Simulation summary

Q: What does r2SCAN+D3(BJ) give for H1 S2 V1 in R3m, no. 160 (uniaxial [1-100] strain of +1%) (remark: doubtful)?
A: The me* is 1.01 m_0.

Task: estimate the r2SCAN result for ScZr2NiCu2Al3 in Amm2.
Answer: D(EF) 0.58 per eV per atom

Task: estimate the r2SCAN result for Cs2RbSmF6 in P21/c.
Answer: me* 0.50 m_0

Task: estimate the r2SCAN result for Ge1 O4 Zr1 in I41/amd, no. 141 (biaxial ε∥ = +0.5%, (001) plane).
Answer: lowest optical phonon frequency at Γ (imaginary shown as negative) 116.2 1/cm, average κL at room temperature 13.98 W/mK, κph(300 K) perpendicular to the c axis 13.02 W/mK, κL along the c axis at room temperature 15.91 W/mK and isotropic average of the lattice thermal conductivity tensor at room temperature in the absence of isotopic disorder 14.21 W/mK

Q: What does HSE06 give for Mg2NiAu3Zn10 in Cm (remark: doubtful: it includes the strain energy of another functional's geometry)?
A: The formation energy is -0.19 eV atom⁻¹.

Q: What does r2SCAN give for Br1 H2 O6 Rb1 Se2 Zn1 in P2/c, no. 13 (at 300 kelvin)?
A: The lattice thermal conductivity κL is 1.2 W/mK, the isotopically pure lattice thermal conductivity is 1.2 W/mK, the κ_lat (grain size 100 nm) is 1.0 W/mK, the thermal diffusivity due to phonons is 0.66 mm²/s and the ρc_v is 1.81 MJ/(m³ K).

Q: What does HSE06+SOC give for holes in the valence band of Al2 O6 W1 in P42/mnm, no. 136?
A: The peak relaxation-time-normalized power factor at room temperature is 5.4 ×10¹⁰ W/(m K² s), the peak relaxation-time-normalized power factor at 600 K is 14 ×10¹⁰ W/(m K² s) and the peak relaxation-time-normalized power factor at 900 K is 24 ×10¹⁰ W/(m K² s).

Task: estimate the r2SCAN result for Ge4 Lu1 Zr1 in Pm, no. 6.
Answer: lowest optical phonon frequency at Γ (imaginary shown as negative) 90.76 1/cm

Task: estimate the r2SCAN result for SrNi5P3 in Cmcm.
Answer: K0 155 GPa

Task: estimate the r2SCAN result for La2 P3 Rh4 Zn1 in P-4m2, no. 115.
Answer: mean Bader charge on lanthanum atoms 1.59 e, mean Bader charge on rhodium atoms -0.48 e, mean Bader charge on zinc atoms 0.32 e and mean Bader charge on phosphorus atoms -0.52 e

Q: What does r2SCAN give for LaAu2InGa in P4/nmm?
A: The per-atom electron population of the occupied Ga(4p) states is 2.3 and the band center ε_4p − EF of occupied Ga states is -3.08 eV.

Task: estimate the r2SCAN result for Ca2Zn2In3 in Cmcm.
Answer: EFG tensor eigenvalue Vzz for Zn -2.80 ×10²¹ V/m², Zn quadrupolar asymmetry parameter ηQ 0.52, magnitude of CQ(Zn) 8.25 MHz and max. NQR freq. (Zn) 2.36 MHz

Task: estimate the r2SCAN+rVV10 result for Ge2 O5 W1 in P21/c, no. 14.
Answer: shear modulus 13 GPa and E 32 GPa

Task: estimate the r2SCAN result for Ca5 N5 Nb1 in Cm, no. 8.
Answer: maximum polar LO phonon wavenumber 821 1/cm

Q: What does r2SCAN+rVV10 give for amorphous La0.56Sr0.19Zr0.17Ti0.08O1.53 (remark: a learned potential made the glass; this method failed its lab check; its conductivities tend to be low)?
A: The thermal conductivity (Allen-Feldman, 100 K) is 0.430 W/mK, the thermal conductivity (Allen-Feldman, 150 K) is 0.563 W/mK, the thermal conductivity (Allen-Feldman, 200 K) is 0.650 W/mK, the thermal conductivity (Allen-Feldman, 250 K) is 0.707 W/mK, the thermal conductivity (Allen-Feldman, 400 K) is 0.791 W/mK and the thermal conductivity (Allen-Feldman, 500 K) is 0.815 W/mK.

Q: What does r2SCAN+rVV10 shifted to the HSE06 gap give for N1 Sn1 Sr3 in C2/m, no. 12?
A: The calculated absorption onset energy minus bandgap is 0.28 eV, the photon energy hν at the 10 per micron onset of direct absorption is 1.08 eV, the absorption coefficient at 589 nm from direct transitions is 48 per μm and the theoretical maximum power conversion efficiency of a 0.5 μm thick solar cell from direct absorption is 12.0 %.

Task: estimate the r2SCAN result for Al1 Cu1 Mg3 Pd1 Y3 in P-6, no. 174.
Answer: ρ × λ (worst axis) 25.1 ×10⁻¹⁶ Ω m²

Task: estimate the r2SCAN+U result for Cr1 O4 Tm1 in I4122, no. 98.
Answer: per-atom electron population of the occupied Tm(5d) states 1.1, occupied Tm 5d band centre relative to the VBM -4.72 eV, per-atom electron population of the occupied Cr(3d) states 3.9, occupied Cr 3d band centre relative to the VBM -4.97 eV, per-atom electron population of the occupied O(2p) states 4.8 and occupied O 2p band centre relative to the VBM -4.10 eV

Task: estimate the r2SCAN+rVV10 result for B4 Cr1 Lu1 in Pbam, no. 55.
Answer: formation energy -0.75 eV atom⁻¹

Q: What does r2SCAN+rVV10 give for Tl2AgBr3Cl in Amm2?
A: The EFG tensor eigenvalue Vzz for Tl is -2.00 ×10²¹ V/m², the Tl quadrupolar asymmetry parameter ηQ is 0.85, the EFG tensor eigenvalue Vzz for Ag is 6.55 ×10²¹ V/m², the Ag quadrupolar asymmetry parameter ηQ is 0.12, the EFG tensor eigenvalue Vzz for Cl is 11.5 ×10²¹ V/m² and the Cl quadrupolar asymmetry parameter ηQ is 0.15.

Q: What does r2SCAN give for Ge4 Ni15 Pt1 in P4/mmm, no. 123?
A: The mass per unit volume is 10.11 g/cc, the energy relative to the most stable decomposition products is 27 meV/atom, the cohesive energy is 4.74 eV atom⁻¹ and the DOS at the Fermi level is 0.88 per eV per atom.

Q: What does r2SCAN+SOC give for Bi2 Ge1 S4 in R-3m, no. 166 (remark: The undoped crystal's own electrons and holes change the coefficient by 10 μV/K or more up to 10¹⁸ per cm³ at 600 K and up to 10¹⁹ at 900 K, and the second set's often at heavier doping and lower temperature too. Those values hang on the gap, and on giving electrons and holes the same relaxation time. r2SCAN usually makes a gap too narrow. HSE06 gives these bands a gap of 0.73 eV)?
A: The undoped electrical conductivity over relaxation time at room temperature is 0.00016 ×10¹⁸ per Ω m s, the undoped electrical conductivity over relaxation time at 600 K is 0.059 ×10¹⁸ per Ω m s and the undoped electrical conductivity over relaxation time at 900 K is 0.53 ×10¹⁸ per Ω m s.

Q: What does r2SCAN+U give for pyrochlore Dy2V2O7?
A: The me* is 0.60 m_0.

Task: estimate the r2SCAN result for Ca3 Rh1 Sn1 in Fmmm, no. 69.
Answer: reflectance at a wavelength of 450 nm 45 %, reflectance at a wavelength of 550 nm 57 %, reflectance at a wavelength of 633 nm 57 % and reflectance at a wavelength of 650 nm 58 %

Q: What does r2SCAN give for CaLa3Ni in C2/m?
A: The magnetization is 0.011 T and the electron spin polarisation at εF is -4 %.

Q: What does PBEsol give for VZrCrRu in P4mm (on the lattice of TaZrCrRu)?
A: The magnetization M is 0.14 μ_B/atom.

Q: What does r2SCAN+rVV10 give for EuOBr in P4/nmm?
A: The E_exf per unit area is 19.4 meV Å⁻², the E_exf per atom is 49 meV/atom, the work function of the layer is 7.03 eV and the net magnetic moment of the monolayer is 6 μB per formula unit.

Task: estimate the HSE06 result for Ga1 Pt5 in P-62m, no. 189.
Answer: lowest optical phonon frequency at Γ (imaginary shown as negative) 37.28 1/cm

Task: estimate the r2SCAN result for CaGe2 in P63mc.
Answer: magnetization M 0.00 μ_B/atom

Q: What does r2SCAN give for a (100)-oriented surface of Al2 Mo1 O6 in P42/mnm, no. 136 (9.0-Å-thick slab)?
A: The surface IP is 7.57 eV.

Task: estimate the r2SCAN result for interstitial H next to interstitial H in Cu2O in Pn-3m (remark: the host may rearrange around H_i–H_i(-2)).
Answer: metastable (-1/-2) defect level above the top of the valence band 1.07 eV

Task: estimate the PBEsol result for Sr2PdH4 in I4/mmm.
Answer: C13 24.29 GPa, C33 77.84 GPa, C44 16.92 GPa, Poisson's ratio (Hill) 0.270, longitudinal sound velocity vl (polycrystalline) 3.936 km s⁻¹ and transverse wave speed cT in a polycrystalline solid 2.210 km s⁻¹